Calculated properties

- Sr6CrTi5IrV11O48 (#1): r2SCAN meta-GGA conventional cell volume 1026 Å³, number of formula units Z 1
- Mg3WN4 (#31): DFT (PBEsol) conventional cell volume 205.3 Å³, number of formula units Z 2
- Rb2CuAmCl6 (#12): r²SCAN+rVV10 conventional cell volume 549.6 Å³, number of atoms in the cell 20, volume per atom 27.48 Å³
- Ba2MoO4 (#139): r2SCAN meta-GGA conventional cell volume 219.8 Å³, number of formula units Z 2